At the r2SCAN level, tetragonal copper aluminium diselenide (CuAlSe2) (P4_2/m) shows an energy of formation of -0.6 eV per atom. According to AM05, hexagonal ScTiB4 (P6/mmm) (1 + 1 superlattice) has an energy of formation of -1.0 eV per atom. At the r2SCAN level, Ba2ZrTaS6 (R-3m) shows an energy of formation of -1.9 eV per atom. At the SevenNet-0 (machine-learned potential) level, cubic Sc3Al (Pm-3m) shows an energy of formation of -0.3 eV per atom. According to r2SCAN, Sr3Au4In7 (C2/m) has an energy of formation of -0.6 eV per atom. At the r2SCAN+rVV10 level, alpha-Cu2P2O7 (C2/c) shows an energy of formation of -1.8 eV per atom. At the rVV10 level, triclinic BSeS (P-1) shows an energy of formation of -0.2 eV per atom. According to r2SCAN, tetragonal LaNi2SnGe (P4/nmm) has an energy of formation of -0.6 eV per atom. According to r2SCAN, WGe2 (Pnma) has an energy of formation of 0.1 eV per atom. According to r2SCAN+U+rVV10, trigonal Rb3Cu2MnBr8 (P-3m1) has an energy of formation of -1.2 eV per atom. According to r2SCAN, orthorhombic GaBNP (Pmc2_1) has an energy of formation of -0.4 eV per atom. At the r2SCAN level, rhombohedral thulium sesquisulfide (Tm2S3) (R-3c) shows an energy of formation of -2.4 eV per atom. According to PET-MAD-S 1.6 (machine-learned potential), AgAl2AsTe2 (I-4m2) has an energy of formation of -0.5 eV per atom. According to r2SCAN, K2Au3 (Immm) has an energy of formation of -0.4 eV per atom. At the r2SCAN+rVV10 level, tetragonal diiron phosphide (Fe2P) (I4/mcm) shows an energy of formation of -0.1 eV per atom. In the lab, Fe2P (P-62m) shows a formation enthalpy of -163 kJ/mol (298 K). At the r2SCAN level, monoclinic LiAg2Al3O6 (C2/m) shows an energy of formation of -2.3 eV per atom. According to r2SCAN+rVV10, zinc-blende indium(III) arsenide has an energy of formation of -0.4 eV per atom. In experiments on InAs (F-43m), the formation enthalpy is -58.6 kJ/mol (298 K). According to PBEsol, tetragonal Rh4AuMg3 (P4/mmm) has an energy of formation of -0.2 eV per atom. At the r2SCAN+rVV10 level, Fr4H3F (Pm-3m) shows an energy of formation of -0.9 eV per atom. According to revTPSS, tetragonal Na3PS4 (P-421c) has an energy of formation of -0.9 eV per atom. At the r2SCAN level, triclinic AgAuGa2S8 (P-1) shows an energy of formation of -0.2 eV per atom. At the r2SCAN level, hexagonal sodium zinc arsenate (NaZnAsO4) (P6_3) shows an energy of formation of -1.7 eV per atom. At the r2SCAN level, WC-type VN (P-6m2) shows an energy of formation of -1.4 eV per atom. As measured, VN (B1, Fm-3m) has a formation enthalpy of -217.3 kJ/mol, or -1.126 eV/atom. According to LAK, tetragonal Y4HfAu5 (P4/mmm) (remark: doubtful: it includes the strain energy of another functional's geometry) has an energy of formation of -0.7 eV per atom. According to MACE-MPA-0 (machine-learned potential), tetragonal W2CoPt2Ni (P4mm) has an energy of formation of -0.1 eV per atom. At the r2SCAN level, Cu3TaTeS3 (R3m) shows an energy of formation of -0.6 eV per atom. According to r2SCAN, monoclinic Ca2TeO5 (C2/c) has an energy of formation of -2.4 eV per atom. According to SCAN, full-Heusler Ba2AuSb (remark: doubtful: it includes the strain energy of another functional's geometry) has an energy of formation of -1.1 eV per atom. At the r2SCAN+D3(BJ) level, K2Rb2CdP2 (R3m) (remark: doubtful: it includes the strain energy of another functional's geometry) shows an energy of formation of -0.4 eV per atom. According to RPA@r2SCAN, tetragonal PdCuAsO (P4/nmm) has an energy of formation of -0.3 eV per atom. At the r2SCAN level, KAuO (I4/mmm) shows an energy of formation of -1.0 eV per atom. According to PET-OMat-S (machine-learned potential), orthorhombic SnHgMg2S3Te (Imm2) has an energy of formation of -0.7 eV per atom.